Ag1 In1 La6 in I4/mmm, tetragonal
functional: r²SCAN
convex hull distance ΔE_hull: 48 meV per atom
atomisation energy per atom: 3.82 eV per atom
N(EF): 0.99 per eV per atom
band value of the electronic specific heat coefficient: 18.64 mJ/(mol K²)
calculated density: 6.71 g cm⁻³

CsCl-type MgRh
functional: r²SCAN
Cv (T = 50 K): 11.4 J/(mol K)
Cv (T = 100 K): 26.6 J/(mol K)
Cv (T = 200 K): 40.8 J/(mol K)
Cv (T = 298 K): 45.4 J/(mol K)
Cv (T = 600 K): 48.6 J/(mol K)
Cv (T = 1000 K): 49.4 J/(mol K)

Ba3 Mn1 Pu1 S6 in R-3c, rhombohedral
functional: r2SCAN+rVV10
convex hull distance ΔE_hull: 0.0 meV per atom
atomisation energy per atom: 5.03 eV per atom
N(EF): 0.38 per eV per atom
band value of the electronic specific heat coefficient: 10.0 mJ/(mol K²)
calculated density: 5.29 g cm⁻³
heat of formation with spin-orbit effects included: -2.104 eV per atom

Y3InSe2 in Immm
functional: r2SCAN+rVV10
convex hull distance ΔE_hull: 12 meV per atom
atomisation energy per atom: 5.09 eV per atom
N(EF): 0.20 per eV per atom
band value of the electronic specific heat coefficient: 2.82 mJ/(mol K²)
calculated density: 5.82 g cm⁻³

Al1 Ga2 N3 in Imm2, orthorhombic
functional: r²SCAN
Cv (T = 50 K): 7.8 J/(mol K)
Cv (T = 100 K): 31.2 J/(mol K)
Cv (T = 200 K): 71.4 J/(mol K)
Cv (T = 298 K): 99.6 J/(mol K)
Cv (T = 600 K): 133.2 J/(mol K)
Cv (T = 1000 K): 143.4 J/(mol K)

Ag1 Ca1 Cu1 La1 in F-43m, cubic
functional: r²SCAN
convex hull distance ΔE_hull: 52 meV per atom
atomisation energy per atom: 3.38 eV per atom
N(EF): 0.74 per eV per atom
band value of the electronic specific heat coefficient: 7.00 mJ/(mol K²)
calculated density: 5.87 g cm⁻³

Au1 Pt4 Si3 Y2 in P-4m2, tetragonal
functional: r²SCAN
convex hull distance ΔE_hull: 102 meV per atom
atomisation energy per atom: 5.84 eV per atom
N(EF): 0.59 per eV per atom
band value of the electronic specific heat coefficient: 14.0 mJ/(mol K²)
calculated density: 11.52 g cm⁻³
heat of formation with spin-orbit effects included: -0.990 eV per atom

Ge1 Mo1 Ni1 in Pnma, orthorhombic
functional: r²SCAN
convex hull distance ΔE_hull: 43 meV per atom
atomisation energy per atom: 4.90 eV per atom
N(EF): 0.47 per eV per atom
band value of the electronic specific heat coefficient: 3.30 mJ/(mol K²)
calculated density: 9.39 g cm⁻³